First-principles data

TiFeRb2O4 (space group Fddd) by r²SCAN+U -> volume of the unit cell (64 atoms) 1281 Å³
InAgRb2Cl6 double perovskite (space group Fm-3m) by revPBE -> volume of the unit cell (40 atoms) 1259 Å³
Mo2WTaN4 (space group Pmm2) by r²SCAN+D3(BJ)-ATM -> unit cell volume 81.85 Å³, number of formula units Z 1
MgPbSrH6 (space group P3m1) by LAK -> cell volume V 115.9 Å³, number of atoms in the cell 9
Pt2Te (space group P63/mmc) by HSE06 -> unit cell volume 115.5 Å³, number of formula units Z 2
SnBaO2Te (space group P4/mmm) by r²SCAN+D3(BJ) -> unit-cell volume (5 atoms) 108.9 Å³, volume per atom 21.78 Å³
CdZn5S6 (space group R3) by PET-OMat-S+D3(BJ) (machine-learned potential) -> volume of the unit cell (hexagonal axes, 36 atoms) 732.3 Å³, volume per atom 20.34 Å³
Al3InAs2SbP (space group Pm) by HSE06 -> volume of the conventional unit cell 200.7 Å³, number of formula units Z 1
InGa5As6 (space group P3m1) by r²SCAN+D3(BJ)+SOC -> unit cell volume (12 atoms) 279.9 Å³
NbO2I (space group Pnma) by r²SCAN+rVV10 -> unit-cell volume (16 atoms) 308.8 Å³
RuAuO2 (space group Cmc21) by r²SCAN -> cell volume V (Z = 40) 1989 Å³
cubic ZrPbO3 (space group Pm-3m) by PBEsol -> unit cell volume (5 atoms) 70.76 Å³
NbZr5C2N4 (space group P-6m2) by r²SCAN+SOC -> cell volume V 145.5 Å³, number of atoms in the cell 12
CaAgZn2 (space group R3m) by WC -> volume of the conventional unit cell (hexagonal axes) 245.9 Å³, number of atoms in the cell 12, volume per atom 20.49 Å³
SnNi2Ta2 (space group Cmmm) by r²SCAN -> cell volume 154.2 Å³, number of formula units Z 2
In4AuAgCa6 (space group I4/mmm) by HSE06 -> conventional cell volume (Z = 2) 661.3 Å³, volume per atom 27.55 Å³
GaCoHfMg (space group F-43m) by revTPSS -> unit-cell volume 247.3 Å³, number of formula units Z 4
MoTiN (space group P3m1) by LDA -> cell volume V (Z = 1) 35.36 Å³, volume per atom 11.79 Å³
B3PAs2 (space group Imm2) by GFN1-xTB (tight binding) -> conventional cell volume 152.2 Å³, number of formula units Z 2
α-GeSe (space group Pnma) by r²SCAN -> volume of the conventional unit cell (8 atoms) 198.2 Å³
ZrN (space group P63/mmc) by PBEsol -> unit cell volume (Z = 2) 47.12 Å³, volume per atom 11.78 Å³
CdSe (space group P42/mnm) by HSE06 -> unit cell volume (Z = 4) 244.0 Å³
WAlBiO6 (space group P3) by r²SCAN -> unit cell volume (9 atoms) 112.7 Å³
Lu3LaN2Se2F2 (space group Cm) by r²SCAN -> cell volume (20 atoms) 377.9 Å³, volume per atom 18.90 Å³